[r2SCAN+rVV10] ZrN(100) [Fm3̄m]/ZnS(100) [F4̄3m] junction, fit 2: d_min (film–substrate) = 2.00 Å, interface dipole potential = -0.703 eV
[DFT-HSE06] ScHfP₂(110) surface (I4₁/amd), 5.5 Å thick: calculated VBM–CBM gap = 0.00 eV
[r2SCAN with HSE06 band edges] monoclinic Sr₂SiO₄, vacancy on the O sublattice, Wyckoff 4e, fractional coordinates (0.15, 0.68, 0.64), defect formation energy minimized over allowed chemical potentials (remark: further charges may be stable): formation energy E_f of the defect with charge +2 for a Fermi level at the top of the valence band = -6.00 eV, formation energy E_f of the defect with charge +1 for a Fermi level at the top of the valence band = -2.23 eV, formation energy E_f of the defect with charge 0 for a Fermi level at the top of the valence band = 0.94 eV
[PBEsol+DMFT at 600 K with no U on the anions] MnPtSeO6 (P-31c): threshold energy hν for an absorption coefficient of 5 per μm (insulator, DMFT) = 2.2 eV, optical absorption coefficient α at λ = 633 nm (DMFT) = 1.3 per μm, DMFT-calculated reflectivity R at λ = 633 nm = 25 %, Eg (paramagnetic, DMFT optics) = 1.8 eV, solar-weighted absorptance of a 200 nm layer from dynamical mean-field theory = 32.4 %
[DFT-r2SCAN] Sc3OsAl3Si2 (P-62m): magnitude of e²qQ/h at the Al site = 10.8 MHz, highest pure quadrupole resonance frequency of aluminum = 3.04 MHz, Vzz at the Si nucleus = -1.39 ×10²¹ V/m², Si-site field-gradient asymmetry parameter = 0.00
[DFT-r2SCAN] MgPd₆In₅ (Cmmm): ratio of absorption cross-section to particle volume for a small sphere suspended in water at wavelengths of 400 to 700 nm = 33 μm²/μm³, ratio of absorption cross-section to particle volume for a small sphere suspended in water at wavelengths of 700 to 1350 nm = 1.8 μm²/μm³
[DFT-r2SCAN] Ag₂Ni₂AsO₆(010) surface (C2/m), terminated by AgNiO₂ over AsO₂: surface energy γ = 0.84 J/m^2
[DFT-r2SCAN] RhIr₃(101) surface (I4/mmm), terminated by Rh over Ir: work function φ = 4.69 eV
[DFT-r2SCAN] NiCu3 (Cmmm): Cu–Cu nearest-neighbor distance = 2.50 Å, dNN(Ni–Cu) = 2.50 Å
[r2SCAN+rVV10] amorphous Si50Sr27Al23 oxide (remark: a learned potential made the glass; this method failed its lab check; its conductivities tend to be low): Allen-Feldman thermal conductivity at 600 K = 0.887 W/mK
[r2SCAN+rVV10] K₃Ag₃As₂ (R3̄m): mass density = 4.58 g/cm3, energy above the convex hull of competing phases = -32 meV/atom, cohesive energy = 2.72 eV atom⁻¹
[DFT-r2SCAN] Sr₂MnS₃ (Pnma), 300 K: median group velocity of heat-carrying phonons along the direction of lowest thermal conductivity = 2.0 km s⁻¹, κ-weighted median phonon lifetime for transport along the least conductive direction = 11 ps
[DFT-HSE06] NiAu₄Cu₃Sn₄ (Pmmm), neutral Sn-on-Cu antisite defect (site 3 of 3), 24 atoms per supercell, pure elements as reference (remark: doubtful: it includes the strain energy of another functional's geometry): ΔEf = 1.23 eV
[PBEsol+DMFT] L11 PdAg (R-3m): largest paramagnetic-state d-shell local moment at long times = 0.033 μ_B, instantaneous d-shell moment (maximum over sites) = 0.607 μ_B, mass enhancement factor = 1.048
[DFT-r2SCAN] ErCuW₂O₈ (P2/c) (remark: 4f moments left out): net spin moment = 0.00 μ_B/atom
[r2SCAN+rVV10] C₄H₇NO₂S (P2₁2₁2₁): bulk modulus B = 20 GPa
[DFT-r2SCAN] FeNiSi₂ (Cm): logarithmic derivative of the magnetic moment with respect to volume = 4.64, bulk modulus = 202 GPa
[r2SCAN+rVV10] Ba₃AlP₃ (Pnma): formation energy from the elements = -1.21 eV atom⁻¹
[SevenNet-0+D3(BJ) (machine-learned potential)] In₈BiAs₉ (P1), short dopant–dopant distance: pair interaction energy (negative = attractive) = -0.004 eV
[PET-OMat-S (machine-learned potential)] WRh (Pmma): formation energy from the elements = -0.18 eV atom⁻¹
[r2SCAN+rVV10 and r2SCAN] ordered In₀.₅Al₀.₅Sb (P4̄m2) (remark: signs depend on the cell's orientation): piezoelectric coefficient e15 = 0.09 C/m², piezoelectric coefficient e31 = 0.08 C/m²
[DFT-r2SCAN] Mn5Fe5Ga2 (C2/m): formation energy from the elements = -0.01 eV atom⁻¹
[DFT-r2SCAN] amorphous N47Mo36Si17 (remark: a learned potential made the glass): constant-volume specific heat (harmonic approximation, 100 K) = 0.146 J/g·K, constant-volume specific heat (harmonic approximation, 150 K) = 0.229 J/g·K, constant-volume specific heat (harmonic approximation, 200 K) = 0.295 J/g·K, constant-volume specific heat (harmonic approximation, 250 K) = 0.347 J/g·K, constant-volume specific heat (harmonic approximation, 300 K) = 0.386 J/g·K, constant-volume specific heat (harmonic approximation, 400 K) = 0.438 J/g·K
[r2SCAN+rVV10] ZnSe(110) [F4̄3m]/InGaP₂(100) [P4̄m2] [zincblende (110)], fit 3 (remark: this method missed its lab check): hole barrier from the film into the substrate = -0.53 eV, electron barrier from the substrate into the film = -0.14 eV